First-principles data

Task: estimate the r2SCAN with HSE06 band edges result for Rb on the Cu site in VCu2RbS4 in Ama2 (at (0, 0, 0.26) on Wyckoff site 4a, growth optimized to form this defect).
Answer: formation energy with Fermi level at valence band top (charge 0) 1.43 eV

Task: estimate the r2SCAN with HSE06 band edges result for a Cu-site vacancy in CuTb3SiSe7 in P63 (in the growth environment that most promotes this defect) (remark: further charges may be stable).
Answer: formation energy with Fermi level at valence band top (charge +1) 1.07 eV, formation energy with Fermi level at valence band top (charge 0) 0.92 eV and formation energy with Fermi level at valence band top (charge -1) 1.17 eV